DFT results

| Formula | Symmetry | Case | Theory | Remark | Result | experiment |
|---|---|---|---|---|---|---|
| intermetallic Ca2Ni2Ga3 | #12 | - | DFT-r2SCAN | - | theoretical energy gap 0.00 eV | - |
| cubic YZn (110) on rhombohedral KLaTe2 (10-14) | - | - | r2SCAN+rVV10 | this method failed a lab check: work of separation | work of separation per unit area 1.11 J/m² | - |
| C20H28MnNa2O26 | #12 | - | r2SCAN with spin–orbit coupling | - | anisotropy constant K 0.0019 MJ/m³; MAE 0.0084 meV per magnetic atom; spin contribution to the magnetization 0.08 T | - |
| La-123 | #99 | substitutional Br impurity at the O site (site 3 of 4), 1 in every 28 substituted | DFT-PBEsol | - | density of states within about 0.4 eV of the Fermi energy 0.366 states/eV per atom | - |
| KLi3Al4Se6 (potassium lithium aluminum selenide) | #12 | (021) face | r2SCAN+rVV10 | - | specific surface energy 0.53 J/m² | - |
| ordered In0.2Al0.8Sb | #44 | substitutional Co impurity at the In site | r2SCAN+rVV10 with HSE06 band edges | - | acceptor level (0/−) above Ev 0.03 eV; acceptor level (0/−) below Ec 1.57 eV; double acceptor level (−/2−) above Ev 1.35 eV; double acceptor level (−/2−) below Ec 0.25 eV | - |
| BaSr3Zn2 | C2/m | - | DFT-r2SCAN | - | 44 component of the elastic stiffness tensor in Voigt notation 6.2 GPa; 55 component of the elastic stiffness tensor in Voigt notation 3.1 GPa; 66 component of the elastic stiffness tensor in Voigt notation 5.9 GPa; 15 component of the elastic stiffness tensor in Voigt notation 4.4 GPa; 25 component of the elastic stiffness tensor in Voigt notation 2.6 GPa; 35 component of the elastic stiffness tensor in Voigt notation 0.8 GPa | - |
| CaLaIrO6 | P-31c | - | DFT-r2SCAN | - | electric field gradient Vzz at Ca 1.94 ×10²¹ V/m²; η of the EFG at Ca 0.00; absolute value of eQV_zz/h at the calcium nucleus 1.91 MHz; max. NQR freq. (Ca) 0.410 MHz; electric field gradient Vzz at La 0.41 ×10²¹ V/m²; η of the EFG at La 0.00 | - |
| ScNi2–ZnO (000-1) interface | - | - | r2SCAN with HSE06 band edges | this method failed its lab check | n-type SBH -0.15 eV; p-type SBH 2.65 eV | - |
| rhodium diarsenide | #14 | - | r2SCAN with HSE06 band edges | - | p-type Fermi-level pinning energy relative to the valence band maximum -0.90 eV; EC − EF at the n-type dopability limit -0.81 eV | - |
| alpha-thallium tellurite | - | - | r2SCAN+rVV10 | - | me* 0.65 m₀ | - |
| 10H-silicon carbide | #156 | P = 12 GPa | HSEsol | - | theoretical energy gap 2.86 eV | SiC (6H) at ambient pressure: band gap = 3.03 eV (indirect; same value listed for 0 K and room temperature) |
| calcium metasilicate-walstromite | - | electrons as charge carriers | r2SCAN with spin–orbit coupling | - | S at carrier concentration 1e+18 cm⁻³ and T = 900 K -549 μV/K; S at carrier concentration 1e+19 cm⁻³ and T = 900 K -352 μV/K; S at carrier concentration 1e+20 cm⁻³ and T = 900 K -168 μV/K | - |
| CaMg14Co | Pm | - | DFT-r2SCAN | - | site-resolved magnetic moment (Ca) -0.04 Bohr magnetons; site-resolved magnetic moment (Co) 1.89 Bohr magnetons | - |
| Mg2Rh3In | Cmmm | -1.5% uniaxial strain along [100] | PET-OMat-S (machine-learned potential) | - | lowest ω_opt(Γ) (< 0 if imaginary) 78.56 cm⁻¹ | - |
| C9H13N4NdO9 | #2 | - | r2SCAN+rVV10 | - | energy separation between the two highest valence bands 0.50 eV | - |
| Ba3Al3As5 (barium aluminum arsenide) | #167 | substitutional K impurity at the Ba site, 12c position, (x, y, z) = (0, 0, 0.1), growth chemical potentials minimizing the defect's E_form | r2SCAN+rVV10 with HSE06 band edges | - | formation energy at the VBM for charge state 0 0.37 eV; formation energy at the VBM for charge state -1 0.48 eV | - |
| MgSb4Se7 | #12 | electrons as charge carriers | r2SCAN with spin–orbit coupling | The undoped crystal's own electrons and holes change the coefficient by 10 μV/K or more up to 10¹⁸ per cm³ at 600 K and up to 10¹⁹ at 900 K, and the second set's often at heavier doping and lower temperature too. Those values hang on the gap, and on giving electrons and holes the same relaxation time. r2SCAN usually makes a gap too narrow. HSE06 gives these bands a gap of 0.57 eV | S at carrier concentration 1e+18 cm⁻³ and T = 900 K -162 μV/K; S at carrier concentration 1e+19 cm⁻³ and T = 900 K -242 μV/K; S at carrier concentration 1e+20 cm⁻³ and T = 900 K -147 μV/K | - |
| CuAs (copper arsenide) | #164 | - | SCAN | doubtful: it includes the strain energy of another functional's geometry | E_form 0.10 eV atom⁻¹ | - |
| intermetallic PtCu2Al | #10 | - | DFT-r2SCAN | - | volume 13.2 Å³ per atom | - |
| BaLaNi2Sb2 (barium lanthanum nickel antimonide) | #164 | - | r2SCAN+rVV10 | - | modulus of elasticity in shear 30.4 GPa; elastic modulus (E) 79.9 GPa; ν 0.31; mass per unit volume 6.89 g cm⁻³; bulk modulus 70.6 GPa; universal elastic anisotropy (AU) 0.35 | - |
| Ba7Mn(BO3)6 | #148 | - | r2SCAN+U | - | volume 14.6 Å³ per atom | - |
| CsAuTe (cesium gold telluride) | #51 | - | r2SCAN+rVV10 | - | net magnetic moment μ 0.00 Bohr magnetons per atom | - |
| intermetallic IrAl2 (201) surface | #62 | - | DFT-r2SCAN | - | work function Φ 4.23 eV | - |